Calculated properties

Ba₄Te₃SeS₄ in Cm was studied in HSE06+D3 (remark: doubtful: the cell and its end members may not have kept one structure), where its E_mix (ref. BaSeS and BaTeS, both Cmcm) equals 1.107 meV per atom. Within HSE06, Y₂TeS in R3m (remark: doubtful: it includes the strain energy of another functional's geometry) is found to have an E_f of -1.9 eV/atom.